DFT results

- KAs2 (C2/m): GGA-PBEsol transverse sound velocity vt of the polycrystalline aggregate 1.764 km s⁻¹, θD^el 191.8 K
- Li3ClIBr (Cc): PET-OMAD-S (machine-learned potential) transverse sound velocity vt of the polycrystalline aggregate 1.432 km s⁻¹, θD^el 164.1 K
- ordered Cs2Rb2Zn0.5Hg0.5Bi2 (C2/m): GGA-PBEsol transverse sound velocity vt of the polycrystalline aggregate 0.918 km s⁻¹, θD^el 82.24 K
- Zr8OsRu (P-1): PET-OMAD-S (machine-learned potential) transverse sound velocity vt of the polycrystalline aggregate 2.239 km s⁻¹, θD^el 274.9 K
- VMoGe4 (C2/m): GGA-PBEsol transverse sound velocity vt of the polycrystalline aggregate 3.932 km s⁻¹, θD^el 528.6 K
- Cu2InScSe3S (P1): GGA-PBEsol transverse sound velocity vt of the polycrystalline aggregate 1.716 km s⁻¹, θD^el 203.6 K
- La2LuAlO6 (P21/c): GGA-PBEsol transverse sound velocity vt of the polycrystalline aggregate 3.263 km s⁻¹, θD^el 465.9 K
- Ag3Cu3Pt (Cmcm): MACE-MPA-0 (machine-learned potential) transverse sound velocity vt of the polycrystalline aggregate 1.760 km s⁻¹, θD^el 238.4 K
- Sn2Ge4SiC (Fmm2): HSE transverse sound velocity vt of the polycrystalline aggregate 3.198 km s⁻¹, θD^el 377.1 K
- Ga4BP5 (I-4): GGA-PBEsol transverse sound velocity vt of the polycrystalline aggregate 3.966 km s⁻¹, θD^el 498.7 K
- ordered Mg0.5Cd0.5As2 (F222): r²SCAN transverse sound velocity vt of the polycrystalline aggregate 2.068 km s⁻¹, θD^el 235.7 K
- W2RuPt (Pmmm): r²SCAN transverse sound velocity vt of the polycrystalline aggregate 2.950 km s⁻¹, θD^el 396.5 K